First-principles data

Compound & Space group & Method & Result \\
\hline
H1 La1 O2 & P2$_{1}$/m & DFT (PBEsol) & cell volume 104.6 Å³; number of atoms in the cell 8; volume per atom 13.07 Å³ \\
Bi1 K1 Mg1 & P4/nmm & DFT-LDA & unit cell volume (6 atoms) 189.9 Å³ \\
C2 N2 Se2 & P2$_{1}$2$_{1}$2$_{1}$ & r2SCAN+rVV10 & unit cell volume (24 atoms) 484.8 Å³ \\
Ba2 O3 Pd1 & Immm & rev-vdW-DF2 & unit cell volume 208.8 Å³; number of atoms in the cell 12 \\
O5 Sr1 Ti2 & Pmmn & DFT (r2SCAN) & conventional cell volume (16 atoms) 219.2 Å³ \\
In1 Pd1 & P6$_{3}$/mmc & r2SCAN+rVV10 & unit cell volume (4 atoms) 79.68 Å³; volume per atom 19.92 Å³ \\
rutile CrO2 & P42/mnm & HSEsol & volume of the unit cell 54.48 Å³; number of formula units Z 2; volume per atom 9.080 Å³ \\
cubic perovskite strontium zirconium trioxide & - & DFT (PBE) & cell volume (Z = 1) 72.25 Å³ \\
SrCd2N2 & P-3m1 & HSEsol & cell volume V (5 atoms) 80.24 Å³ \\
O12 Pb3 Sn5 & P1 & DFT (r2SCAN) & unit cell volume (20 atoms) 295.7 Å³ \\
Ga5PAs4 & I-4m2 & DFT (r2SCAN) & unit cell volume 444.5 Å³; number of atoms in the cell 20; volume per atom 22.22 Å³ \\
strontium copper borate & I$\bar{4}$2m & r2SCAN+U & unit cell volume (Z = 4) 540.3 Å³ \\